First-principles data

According to r²SCAN, YScMg (I4mm) has an interband ε2 (3 eV) of 6.9 and an interband ε2 (5 eV) of 4.5.
According to revPBE+D3, LaCoGe3 (I4mm) has a spin moment of Co of 0.00 μB.
According to r²SCAN, Y₂MnCoSi₂ (P2₁/m) has a density of 5.33 g/cm³, an energy above competing phases of 42 meV/atom, a cohesive energy of 4.91 eV/atom and a states at Fermi level of 0.49 per eV per atom.
At the LDA level, PdPt2Bi2 (R-3m) (+2% biaxial strain in the (0001) plane, other dimensions held) shows a density of states within about 0.2 eV of the Fermi level of 0.442 states/eV per atom, an energy relative to the unstrained cell of 14.57 meV/atom and a mean in-plane stress, positive in tension of 5.455 GPa.
According to r²SCAN, Zr₃Au₂Al (Fd-3m) has a bulk modulus of 132 GPa.
According to r²SCAN+rVV10, Tl₃HBr₄ (Pmn2₁) has a mean Bader charge (Tl) of 0.66 e, a mean Bader charge (H) of 0.29 e and a mean Bader charge (Br) of -0.57 e.
According to r²SCAN with HSE06 band edges, a fluorine dopant on an oxygen site (F_O) in indium antimonate (P2₁/c) (Wyckoff position 4e (0.17, 0.17, 0.37), at the chemical potential limit most favorable to the defect) has a formation energy with Fermi level in mid gap of -0.93 eV.
At the r²SCAN shifted to the HSE06 gap level, Ba₂PuHfN₄ (P4mm) shows a refractive index at long wavelengths of 2.69, an electronic permittivity of 7.26, a refractive index at 589 nm of 2.16, a birefringence at long wavelengths of 0.135, a birefringence at 589 nm of 1.137 and an onset of direct absorption at 1 per μm of 1.57 eV.
According to HSE06, Zr on Y's site in YSi3N5 (P212121) has a transition level above valence band (+1/0) of 3.28 eV, a transition level below conduction band (+1/0) of 1.87 eV, a transition level above valence band (0/-1) of 4.16 eV, a transition level below conduction band (0/-1) of 0.98 eV, a transition level above valence band (-1/-2) of 4.41 eV and a transition level below conduction band (-1/-2) of 0.73 eV.
According to r²SCAN, BaRh(BO₃)₂ (R-3) has a quadrupole coupling size (O) of 5.81 MHz and a highest NQR line (O) of 1.59 MHz.
According to r²SCAN, Mg6Pd5Zn (Immm) has a unscreened plasma energy of free electrons of 6.61 eV, a least unscreened plasma energy over polarisations of 6.29 eV, a lowest plasmon of 12.01 eV, a plasmonic quality −ε1/ε2 at 633 nm of 1.8, a sunlight absorbed by an opaque piece of 20 % and a daylight through a 10 nm film of 44 %.
According to r²SCAN with HSE06 band edges, a terbium dopant on a magnesium site (Tb_Mg) in MgGeTeO₆ (P-31c) (atomic chemical potentials pinned by the products of host decomposition) (remark: further charges may be stable) has a formation energy with Fermi level at valence band top (charge +1) of -2.21 eV and a formation energy with Fermi level at valence band top (charge -1) of 7.16 eV.
According to r²SCAN+rVV10, PtC₁₀N₂H₁₀Cl₂ (P-1) has a nearest neighbours (H–C) of 1.08 Å, a nearest neighbours (N–C) of 1.34 Å, a nearest neighbours (N–Pt) of 2.01 Å and a nearest neighbours (Pt–Cl) of 2.31 Å.
At the r²SCAN level, Pd₅C₃Bi (C2/c) shows a net moment of 0.0 μB/atom.
At the r²SCAN level, Ba₂LaNb₅O₁₅ (P4/mbm) shows a bulk modulus of 175 GPa.
At the r²SCAN level, YScO3 (Pnma) shows an elastic constant (C11) of 351 GPa, an elastic constant (C12) of 125 GPa, an elastic constant (C13) of 127 GPa, an elastic constant (C22) of 238 GPa, an elastic constant (C23) of 116 GPa and an elastic constant (C33) of 303 GPa.